DFT results

Q: What does r²SCAN+rVV10 give for MoP2(010) (Cmc2_1)/GaTe(20-1) (C2/m) (remark: this method failed a lab check: work of separation)?
A: The work of separation (WoS) is 0.25 J/m2.

Task: estimate the r²SCAN+rVV10 result for Al4CO4(010) (Cmc2_1)/CaGa4O7(100) (C2/c).
Answer: work of separation (WoS) 2.08 J/m2, smallest cross-interface atomic separation 1.85 Å and interfacial dipole 0.942 eV